Q: What does DFT (r2SCAN) give for Ti4Ir3RhSb4 (space group P-43m)?
A: The mean linear thermal expansion coefficient at 300 K is 6.563 10⁻⁶/K, the mean Grüneisen parameter at 300 K is 1.649, the heat capacity at constant pressure at 300 K is 281.4 J/(mol K) and the entropy at 298.15 K is 370.4 J/(mol K).

Q: What does a learned potential, harmonic, on a structure that the potential relaxed and DFT didn't give for YTiRuO6 (space group P21/c)?
A: The ratio of the lowest phonon gap's upper edge to its lower (1 if there is no gap) by a learned potential is 1.02, the zero-point energy by a learned potential is 71.0 meV per atom and the vibrational entropy at 298 K by a learned potential is 150.3 J/(mol K).

Task: estimate the DFT (r2SCAN) result for NbRhPdAu (space group I-4m2).
Answer: energy above hull 30 meV/atom, cohesive energy 5.23 eV/atom, states at Fermi level 0.42 per eV per atom, unenhanced Sommerfeld coefficient 3.92 mJ/(mol K²), density 13.26 g/cm³ and formation energy with spin-orbit coupling -0.400 eV/atom

Q: What does DFT-PBEsol give for NiAs-type BaO?
A: The lowest optical phonon at the zone centre (negative if imaginary) is 81.80 cm⁻¹, the mean linear thermal expansion coefficient at 300 K is 15.63 10⁻⁶/K, the thermal expansion coefficient across the c axis at 300 K is 16.14 10⁻⁶/K, the thermal expansion coefficient along the c axis at 300 K is 14.63 10⁻⁶/K, the mean Grüneisen parameter at 300 K is 1.840 and the heat capacity at constant pressure at 300 K is 47.64 J/(mol K).
Experimentally, BaO (Fm-3m) has a linear thermal expansion coefficient of 17.8 10⁻⁶/K (mean), a Grüneisen parameter of 1.56 and a heat capacity of 47.3 J/(mol K) (298.15 K). Experimentally, BaO (cubic, Fm-3m) has a linear thermal expansion coefficient of 17.8 10⁻⁶/K.

Q: What does DFT (r2SCAN) give for CePdIn (space group P-62m)?
A: The energy above hull is 0.0 meV/atom, the cohesive energy is 4.33 eV/atom, the states at Fermi level is 1.13 per eV per atom, the unenhanced Sommerfeld coefficient is 7.95 mJ/(mol K²) and the density is 8.54 g/cm³.
Measurements on CePdIn (P-62m) find a Sommerfeld coefficient of 330 mJ/(mol K²) and a density of 8.605 g/cm³ (Fe2P type).

Q: What does PET-OMAD-S (machine-learned potential) give for ZrAl2Si (space group I4/mmm)?
A: The entropy at 298.15 K is 101.76 J/(mol K).

Task: estimate the PET-OMat, harmonic, on a structure that the potential relaxed and DFT didn't result for NiInO3 (space group P21/c).
Answer: ratio of the lowest phonon gap's upper edge to its lower (1 if there is no gap) by a learned potential 1, zero-point energy by a learned potential 56.8 meV per atom and vibrational entropy at 298 K by a learned potential 108.0 J/(mol K)

Task: estimate the DFT (r2SCAN) result for cubic Laves phase LuIr2.
Answer: energy above hull 21 meV/atom, cohesive energy 7.07 eV/atom, states at Fermi level 0.55 per eV per atom, unenhanced Sommerfeld coefficient 3.93 mJ/(mol K²), density 17.88 g/cm³ and formation energy with spin-orbit coupling -0.893 eV/atom